According to r²SCAN+rVV10 with HSE06 band edges, Al_Si in silicon diselenide (space group P2₁/c, no. 14) (Wyckoff 4e, fractional coordinates (0.16, 0.15, 0.28), defect formation energy minimized over allowed chemical potentials) (remark: further charges may be stable) has a formation energy with the Fermi level at midgap of -0.01 eV. According to DFT (r2SCAN), SrY₂Pd₃ (space group P4/mmm, no. 123) has a cell volume per atom of 22.8 Å^3/atom. According to r²SCAN+U and HSE06, CuCo₂(PO₄)₂ (space group P1̄, no. 2) has an electronic contribution to the dielectric constant of 3.17, an ionic dielectric constant of 3.63, an optical index n of 1.78, an optical anisotropy Δn of 0.109, an electronic zero-frequency reflectivity R(0) of 0.079 and a clamped-ion polarisability of 14.5 Å³ per formula unit. According to r²SCAN with HSE06 band edges, Al on Sn's site in Cu2ZnSnS4 (space group Pmn21) (in the growth that favours it most) has an E_f(q = 0, E_F = E_VBM) of 0.81 eV and an E_f(q = -1, E_F = E_VBM) of 0.88 eV. According to DFT (r2SCAN), Mn₃MoN₄ (space group P3m1, no. 156) has a calculated VBM–CBM gap of 0.00 eV. At the r²SCAN+U level, the (0 0 1) facet of LiMnTiO₄ (space group C2/c, no. 15) shows a ΔE_ads(CO) at a metal/metalloid cation site of -0.33 eV. According to r²SCAN+rVV10, Pd(O₂)Cl₂ (space group P1̄, no. 2) has a net magnetic moment μ of 0.00 μB per atom. According to r²SCAN+rVV10, CsScUS5 (space group Cmcm) has a formation energy from the elements of -1.75 eV/atom. According to DFT (r2SCAN), zirconium selenite (space group P2₁/c, no. 14) has a static dielectric constant of 13.7. According to DFT (r2SCAN), Ruddlesden-Popper Ca₄Ti₃O₁₀ has a vibrational contribution to the free energy at 50 K of 63 meV per atom, a vibrational contribution to the free energy at 100 K of 62 meV per atom, a vibrational contribution to the free energy at 200 K of 54 meV per atom, a vibrational contribution to the free energy at 298 K of 38 meV per atom, a vibrational contribution to the free energy at 600 K of -48 meV per atom and a vibrational contribution to the free energy at 1000 K of -217 meV per atom. According to DFT (r2SCAN), Na3U2TiS6 (space group C2/m) has an unscreened plasma frequency of 1.44 eV, a Fermi velocity v_F (rms) of 2.66 ×10⁵ m/s, a resistivity–mean free path product (ρλ) of 64.9 ×10⁻¹⁶ Ω m², a smallest intraband plasma frequency of 0.35 eV, a Drude plasma energy (maximum over directions) of 1.77 eV and a resistivity–mean free path product along the best axis of 43.5 ×10⁻¹⁶ Ω m². According to r²SCAN+U, K₂ScV₃F₁₂ (space group R3̄m, no. 166) has a calculated VBM–CBM gap of 0.00 eV. According to r²SCAN+rVV10, ThSiO₄ (110) with an Au (111) overlayer (remark: this method failed a lab check: work of separation) has a work of separation per unit area of 0.652 J/m². At the DFT (r2SCAN) level, GaHfSbO₆ (space group P4₂nm, no. 102) shows an electron band mass of 0.38 m_0. According to hybrid DFT (HSE06), V_O in palmierite-type strontium phosphate (Wyckoff position 18h (0.16, 0.84, 0.57)) (remark: further charges may be stable) has a (2+/0) thermodynamic transition level above the valence band edge of 3.24 eV and a (2+/0) thermodynamic transition level below the conduction band edge of 4.20 eV. At the hybrid DFT (HSE06) level, BaPb₃O₄ (space group I4mm, no. 107) (at the lattice parameters of SrPb₃O₄) shows a frequency of the lowest Γ-point optical mode (negative values denote imaginary frequencies) of 56.62 1/cm. According to DFT (r2SCAN), zinc metatitanate (space group P1̄, no. 2) has a cell volume per atom of 14.1 Å^3/atom. At the r²SCAN+SOC level, Pd₃Si (space group Pnma, no. 62) (remark: The undoped crystal's own electrons and holes change the coefficient by 10 μV/K or more up to 10²¹ per cm³ at 300 K, up to 10²¹ at 600 K and up to 10²¹ at 900 K, and the second set's often at heavier doping and lower temperature too. Those values, of which some even have their sign reversed, hang on the overlap, and on giving electrons and holes the same relaxation time) shows an a-axis Seebeck coefficient α_a (undoped, T = 300 K) of -2 μV K⁻¹, an a-axis Seebeck coefficient α_a (undoped, T = 600 K) of 0 μV K⁻¹, an a-axis Seebeck coefficient α_a (undoped, T = 900 K) of -1 μV K⁻¹, an intrinsic Seebeck coefficient along the b axis at 300 K of -8 μV K⁻¹, an intrinsic Seebeck coefficient along the b axis at 600 K of 1 μV K⁻¹ and an intrinsic Seebeck coefficient along the b axis at 900 K of 8 μV K⁻¹. At the HSE06+SOC level, holes in SrMg(SO4)2 (space group R-3) (remark: The holes are so heavy that they may hop rather than move in bands, which the calculation assumes) shows a Seebeck coefficient (1e+18 cm⁻³ doping, 300 K) of 790 μV K⁻¹, a Seebeck coefficient (1e+19 cm⁻³ doping, 300 K) of 592 μV K⁻¹, a Seebeck coefficient (1e+20 cm⁻³ doping, 300 K) of 395 μV K⁻¹ and a Seebeck coefficient (1e+21 cm⁻³ doping, 300 K) of 211 μV K⁻¹. According to TASK, a two-dimensional (2D) nanosheet of AuGaTe₂ (space group Ibam, no. 72) (N = 2 layers) has an E_vac − E_CBM of 4.07 eV. At the DFT (PBEsol) level, Ruddlesden-Popper Ba₂ZrO₄ (space group I4/mmm, no. 139) (+6.75% shear, axes [110] and [001]) shows a frequency of the lowest Γ-point optical mode (negative values denote imaginary frequencies) of 76.76 1/cm. At the DFT (r2SCAN) level, Ca₂RhPt₃Sb₄ (space group P4̄m2, no. 115) shows a spectral width of the indefinite-permittivity range of 0.00 eV and a mean ε2 over 800–2500 nm (interband only, no Drude term) of 31. At the r²SCAN+rVV10 level, C14H18BrF2NO3 (space group P21) shows an electron band mass of 7.30 m_0. According to PET-OMat-S (machine-learned potential), CsKMoBr₆ (space group F4̄3m, no. 216) has a cell volume per atom of 35.7 Å^3/atom.